Simulation summary

r²SCAN with HSE06 band edges predicts that S_Al in olivine-type magnesium thioaluminate (multiplicity 4, Wyckoff letter c, fractional position 0.41, 0.25, 0.91) has an unpaired electron number in the q = +3 state of 0.00, an unpaired electron number in the q = +2 state of 1, an unpaired electron number in the q = +1 state of 0.00, an unpaired electron number in the q = 0 state of 1 and an unpaired electron number in the q = -1 state of 0.00.